Computed values

Compound; Symmetry; System; Functional; Remark; Result
CaAg₃; Pm3̄m; -; DFT (PBE); -; computed band gap 0.00 eV
LaHg; Cmcm; -; r2SCAN meta-GGA; -; "largest atomic moment 0.15 μB; magnetisation 0.07 T; size of the spin polarisation at Fermi level 22 %; lead of parallel spins over the best other order 9 meV per magnetic atom"
alpha-gallium; -; (001) plane strained biaxially by -1.2%; RPBE; -; lowest optical phonon at the zone centre (negative if imaginary) 53.14 cm⁻¹
SrMg3Tl; P4/nmm; -; r2SCAN meta-GGA; -; "width of the hyperbolic range of photon energy 0.09 eV; chroma C* 3; lightness L* 85; redness a* 1; yellowness b* -3; least plasma energy over polarisations 1.53 eV"
TaCoGe; F4̄3m; -; r2SCAN+rVV10; -; net moment 0.00 μB per atom
Hf₂NbN₃; I4/mmm; -; MACE-MPA-0 (machine-learned potential); -; volume 11.5 Å³ per atom
cesium monouranate; I4/mmm; -; an optimally tuned hybrid (PBE-based, with a spin-orbit correction); -; computed excess of the least direct gap over the band gap, by the optimally tuned hybrid 0.44 eV
La₂HgS₂Br₄; C2/m; -; r2SCAN meta-GGA; -; net moment 0.00 μB per atom
NiAsO₄; P3₁21; -; r2SCAN+U; -; volume 13.7 Å³ per atom
Al₃InSb₃As; R3m; -; DFT (PBEsol); doubtful; static permittivity 15.2
Pd₂GaBr₇; C2/m; -; r2SCAN+rVV10; -; "density 4.62 g/cm³; energy above competing phases 36 meV/atom; cohesive energy 2.80 eV/atom"
PtC₂O₂Cl₂; Cmcm; gap: HSE06, wavelength: 589, thickness: 500; an independent-particle absorption spectrum (r2SCAN+D4, shifted to HSE06's gap); -; "computed height of the onset of absorption above the band gap 0.00 eV; spread of the onset of absorption between polarisations 0.35 eV; absorption coefficient at 589 nm 0.00 per μm; limiting solar efficiency of a film 500 nm thick 0.0 %; refractive index at 589 nm 1.83; birefringence at 589 nm 0.256"
Ti₂Cu₂In; I4/mmm; -; r2SCAN meta-GGA; -; "density 7.15 g/cm³; cohesive energy 4.06 eV/atom; states at Fermi level 0.58 per eV per atom"
ZnI2; P42/nmc; sheet, 2 layers; SevenNet-0+D3(BJ) (machine-learned potential); -; cleavage energy 0.22 J/m²
ScGaAlN3; P3m1; -; GW (G0W0@PBE); -; computed band gap 2.55 eV
thallium bismuth selenide; R3̄m; -; r2SCAN+rVV10; without LO-TO splitting; top optical phonon 150 cm⁻¹
BaPtO2; Cmcm; -; HSE06 hybrid DFT; -; computed band gap 3.51 eV
NaInAl2Te4; I422; -; HSE06 hybrid DFT; -; computed band gap 2.29 eV
TaTiWC₃; I4mm; -; PET-OMAD-S (machine-learned potential); -; "shear modulus (Hill average) 159.3 GPa; Young's modulus (Hill average) 405.9 GPa; elastic constant C11 517.8 GPa; elastic constant C12 257.8 GPa; elastic constant C13 137.3 GPa; elastic constant C33 590.3 GPa"
MoV₂; Fd3̄m; -; DFT (PBEsol); -; resistivity at 300 K 19.9 μΩ cm
α-MoSi2; I4/mmm; -; r2SCAN+rVV10, for the best-conducting or the mean polarisation; -; photon energy at which transitions between bands give an ε2 of 1 for the best-conducting or the mean polarisation 0.79 eV
Cs₂TlHgBr₄Cl₂; I4/mmm; -; r2SCAN+rVV10; -; net moment 0.00 μB per atom
RbSbO₂; C2/c; -; the Bethe-Salpeter equation (on r2SCAN's bands); -; "binding energy of the lowest singlet exciton by the Bethe-Salpeter equation 0.680 eV; height of the lowest singlet exciton above the lowest triplet 394.4 meV"
Pb2Al2Te5; P-3m1; element: Te; r2SCAN, with a core hole; -; "mean Te 3d5/2 binding energy with a core hole 572.40 eV; range of the Te 3d5/2 binding energies over the sites 1.57 eV"